With DFT-HSE06, we obtain for the Ti-Cu-Ga compound TiCu₃Ga₄ (space group P4/mmm, no. 123) a cell volume (8 atoms) of 113.7 Å³ and a volume per atom of 14.21 Å³.

With MACE-MPA-0 (machine-learned potential), we obtain for Cr4Ga (space group I4/m) a cell volume of 123.5 Å³, a number of atoms in the cell of 10 and a volume per atom of 12.35 Å³.

Calculations on the Mg-Ni compound MgNi₂ (space group P6₃/mmc, no. 194) with DFT-r2SCAN yield a cell volume (Z = 4) of 154.0 Å³.

With r2SCAN+SOC, we obtain for the Na-Th compound NaTh₃ (space group Pm-3m, no. 221) a cell volume of 128.2 Å³, a number of atoms in the cell of 4 and a volume per atom of 32.05 Å³.

With vdW-DF, we obtain for the Ti-Ag-In compound TiAg₂In (space group P2/m, no. 10) a cell volume of 80.10 Å³, a number of atoms in the cell of 4 and a volume per atom of 20.03 Å³.

Calculations on potassium yttrium manganese oxide (KY₂MnO₅) (space group Immm, no. 71) with r2SCAN+U yield a cell volume (18 atoms) of 242.3 Å³.

With DFT-r2SCAN, we obtain for La5Rh3Se2 (space group P-3m1) a cell volume (Z = 1) of 271.2 Å³ and a volume per atom of 27.12 Å³.

With DFT (LDA), we obtain for Cu2ZnBr4 (space group P-42m) a cell volume of 161.4 Å³ and a number of atoms in the cell of 7.

With DFT-PBEsol, we obtain for mercury niobium fluoride (Hg₂NbF₆) (space group P-31m, no. 162) a cell volume (Z = 1) of 150.3 Å³.

With DFT-r2SCAN, we obtain for potassium lanthanum silver iodide (KLaAg₂I₆) (space group R3, no. 146) a cell volume (hexagonal axes) of 1195 Å³, a number of atoms in the cell of 30 and a volume per atom of 39.84 Å³.

With DFT-r2SCAN, we obtain for the Zr-Pb compound ZrPb₂ (space group I4/mcm, no. 140) a cell volume of 339.4 Å³ and a number of formula units Z of 4.

Calculations on calcium tungsten nitride (Ca₃W₂N₆) (space group I4/mmm, no. 139) with SevenNet-l3i5 (machine-learned potential) yield a cell volume (Z = 2) of 307.8 Å³ and a volume per atom of 13.99 Å³.

With DFT (LDA), we obtain for the Zr-Ag-Al compound Zr₂AgAl (space group P4/mmm, no. 123) a cell volume (Z = 1) of 73.38 Å³.

With HSEsol, we obtain for the Ir-Co-Ni-Al compound IrCoNi₄Al₆ (space group I4mm, no. 107) a cell volume (Z = 2) of 281.3 Å³.

With DFT-r2SCAN, we obtain for MoB (space group I41/amd) a cell volume of 164.6 Å³ and a number of atoms in the cell of 16.

With r2SCAN+rVV10, we obtain for zirconium vanadium germanide (ZrVGe) (space group I4/mmm, no. 139) a cell volume (Z = 4) of 201.0 Å³.